Simulation summary

Calculations on bcc aluminum with r²SCAN yield a cell volume of 32.22 Å³, a number of atoms in the cell of 2 and a volume per atom of 16.11 Å³.

With r²SCAN, we obtain for PdRb2H6 in Fm-3m, cubic a cell volume of 619.6 Å³ and a number of formula units Z of 4.

With r2SCAN+rVV10, we obtain for ZrSe4 in P4/mcc, tetragonal a cell volume (Z = 2) of 245.2 Å³.

Calculations on rhodium with GFN1-xTB (tight binding) yield a cell volume of 56.93 Å³ and a number of atoms in the cell of 4.